Simulation summary

| Crystal | Symmetry | Method | Remark | Result |
|---|---|---|---|---|
| platinous sulfide | F4̄3m | GFN1-xTB (tight binding) | - | unit cell volume (Z = 4) 173.1 Å³ |
| VBO3 | R-3 | DFT-PBEsol | not the ground state | cell volume (hexagonal axes, Z = 6) 265.0 Å³ |
| rock-salt stannous selenide | - | hybrid DFT (HSE06) | - | unit-cell volume 216.6 Å³; number of atoms in the cell 8; volume per atom 27.07 Å³ |
| thortveitite-type indium pyrosilicate | - | DFT (r2SCAN) | - | unit cell volume (Z = 2) 263.7 Å³ |
| beryllium mercury sulfide BeHgS₂ | P4̄m2 | PET-MAD-S 1.6 (machine-learned potential) | - | conventional cell volume (Z = 1) 78.03 Å³ |
| magnesium cadmium zinc selenide Mg₂CdZnSe₄ | I4̄2m | DFT (r2SCAN) | - | volume of the conventional unit cell (16 atoms) 413.9 Å³ |
| Ta₃Nb₂Mo intermetallic | Cmmm | TM | - | volume of the conventional unit cell 208.9 Å³; number of formula units Z 2 |
| La4Sn3 | R-3 | PET-OMAD-S (machine-learned potential) | doubtful: it relaxed to a cell whose proportions differ from the given one's by over 8% | unit cell volume (hexagonal axes) 1296 Å³; number of atoms in the cell 42; volume per atom 30.86 Å³ |
| sodium nickel oxide Na₂NiO₂ | Immm | DFT-PBEsol | - | volume of the conventional unit cell 121.8 Å³; number of formula units Z 2 |
| LiMn(TeO₃)₂ | P2₁/c | DFT-PBE | - | volume of the unit cell 255.8 Å³; number of atoms in the cell 20; volume per atom 12.79 Å³ |
| ThCr2Si2-type LaPd₂As₂ | - | DFT-PBEsol | - | conventional cell volume 189.9 Å³; number of atoms in the cell 10 |
| salt of tartar | P6₃/mcm | DFT (r2SCAN) | - | unit-cell volume (Z = 2) 178.9 Å³ |
| Ga₄TeSeS₂ | P3m1 | DFT (LDA) | - | unit cell volume 187.6 Å³; number of formula units Z 1 |
| sodium lead antimonide NaPbSb | P4/nmm | DFT-PBEsol | - | unit-cell volume 198.2 Å³; number of atoms in the cell 6 |
| Ba₂CN₂BrI | Cm | LAK | - | unit cell volume (14 atoms) 417.8 Å³ |
| TaNbOs intermetallic | I4mm | DFT (r2SCAN) | - | volume of the unit cell (6 atoms) 99.78 Å³ |
| Si₅Ge₇ | C2 | DFT (r2SCAN) | - | conventional cell volume (Z = 2) 473.3 Å³ |
| tungsten manganese iron boride WMnFeB₂ | Imm2 | DFT (r2SCAN) | - | unit cell volume (10 atoms) 97.80 Å³ |
| Cs2CeBr2Cl4 | I4/mmm | r2SCAN+rVV10 | - | unit cell volume 608.6 Å³; number of atoms in the cell 18 |
| TiSnS4 | P-6m2 | rev-vdW-DF2 | - | conventional cell volume 124.4 Å³; number of atoms in the cell 6; volume per atom 20.74 Å³ |
| Ge3SeTe2 | P3m1 | DFT (r2SCAN) | - | unit cell volume 158.3 Å³; number of atoms in the cell 6 |
| SrMgZnSi2 | P42/mmc | DFT-PBEsol | - | conventional cell volume (10 atoms) 202.8 Å³; volume per atom 20.28 Å³ |
| barium silver copper antimonide BaAgCuSb₂ | P4/nmm | DFT (LDA) | - | conventional cell volume (Z = 2) 238.1 Å³ |
| diantimony tritelluride | R3̄m | r2SCAN+D4 | - | unit cell volume (hexagonal axes) 495.5 Å³; number of atoms in the cell 15 |